PET-OMat-S (machine-learned potential) gives Mg4Pt3Cd in P4/mmm a cell volume of 135.8 Å³ and a number of atoms in the cell of 8.
PBE gives rock-salt CdO a unit cell volume (Z = 4) of 108.4 Å³ and a volume per atom of 13.55 Å³.
PET-OMat-S (machine-learned potential) predicts that WRuCo in P63/mmc has a conventional cell volume of 80.03 Å³, a number of formula units Z of 2 and a volume per atom of 13.34 Å³.
OFR2 predicts that epsilon-Cu3Sn in No. 63 has a cell volume (80 atoms) of 1106 Å³.
r2SCAN predicts that trigonal K3DyNb2O8 in No. 164 has a volume of the unit cell (Z = 1) of 244.9 Å³.
PBEsol predicts that tetragonal CdZnO2 in No. 115 has a unit-cell volume of 55.04 Å³ and a number of formula units Z of 1.
MACE-MPA-0 (machine-learned potential) gives TiNiCd in P-62m a volume of the conventional unit cell (Z = 3) of 141.6 Å³.
r²SCAN+rVV10 predicts that rhombohedral Ga3N2Sb in No. 155 has a conventional cell volume (hexagonal axes) of 816.8 Å³, a number of atoms in the cell of 36 and a volume per atom of 22.69 Å³.
r²SCAN+U predicts that monoclinic Cs2UCl5F in No. 8 has a unit cell volume (Z = 2) of 609.1 Å³.
MACE-MPA-0 (machine-learned potential) predicts that monoclinic ScIn3O6 in No. 8 has a conventional cell volume of 267.5 Å³ and a number of atoms in the cell of 20.
PBEsol predicts that orthorhombic Pt4GeSi3 in No. 36 has a unit cell volume of 488.7 Å³, a number of formula units Z of 4 and a volume per atom of 15.27 Å³.
r²SCAN+D4 gives CsCl-type TmCd a cell volume of 48.90 Å³ and a number of atoms in the cell of 2.
PET-OMat-S (machine-learned potential) gives rhombohedral Sn4Te3Se in No. 160 a unit-cell volume (hexagonal axes) of 779.0 Å³ and a number of formula units Z of 3.
PET-OMAD-S (machine-learned potential) gives L12 LaPb3 a unit cell volume (Z = 1) of 118.0 Å³ and a volume per atom of 29.50 Å³.
HSE12 predicts that ScSeF in P63mc has a cell volume (6 atoms) of 106.3 Å³.
r²SCAN+rVV10 predicts that Cd3Te2Se in Cc has a conventional cell volume (24 atoms) of 777.6 Å³.
HSE06 gives tetragonal Hg2GePbP4 in No. 82 a volume of the conventional unit cell of 390.7 Å³, a number of formula units Z of 2 and a volume per atom of 24.42 Å³.
r²SCAN+U gives orthorhombic PdTi11O24 in No. 47 a volume of the conventional unit cell of 376.9 Å³ and a number of atoms in the cell of 36.
AM05 gives hexagonal AuCu6Si in No. 187 a volume of the conventional unit cell of 97.71 Å³ and a number of atoms in the cell of 8.
r2SCAN predicts that tetragonal Sr3Er2O5Cl2 in No. 139 has a unit cell volume (24 atoms) of 442.3 Å³.
r2SCAN predicts that tetragonal Hg2GeSe4 in No. 82 has a volume of the unit cell of 380.7 Å³ and a number of atoms in the cell of 14.
r2SCAN gives monoclinic Sr2ZnNAs in No. 11 a unit cell volume (Z = 2) of 227.2 Å³.
PBEsol predicts that trigonal BaAl2V2O8 in No. 147 has a cell volume V (Z = 1) of 206.4 Å³.
r2SCAN predicts that hexagonal Fe3AlGe2 in No. 191 (remark: doubtful) has a volume of the conventional unit cell (6 atoms) of 87.87 Å³.
r2SCAN predicts that spinel MgFe2O4 has a cell volume V (56 atoms) of 602.0 Å³ and a volume per atom of 10.75 Å³.
r2SCAN predicts that Mg4Pt2GaGe in P-6m2 has a unit-cell volume (Z = 1) of 141.2 Å³.
r2SCAN gives triclinic Ru2TaNbC3 in No. 2 a volume of the unit cell (14 atoms) of 165.9 Å³.
r²SCAN+rVV10 gives monoclinic Ag3ZrBr7 in No. 8 a cell volume V (22 atoms) of 647.2 Å³.
rev-vdW-DF2 gives cubic WMo in No. 227 a volume of the conventional unit cell of 253.8 Å³, a number of atoms in the cell of 16 and a volume per atom of 15.86 Å³.
r²SCAN+rVV10 gives NaTiF5 in P-1 a volume of the conventional unit cell of 193.5 Å³ and a number of atoms in the cell of 14.
r2SCAN predicts that monoclinic Cs4MgIBr5 in No. 9 has a unit cell volume (44 atoms) of 1877 Å³.
PET-OMat-S (machine-learned potential) gives monoclinic Ni4GeSi3 in No. 6 a cell volume V of 99.98 Å³ and a number of formula units Z of 1.